Calculated properties

With r²SCAN+rVV10, we obtain for MgCl2·H2O (Pnma) a bulk modulus B of 28 GPa.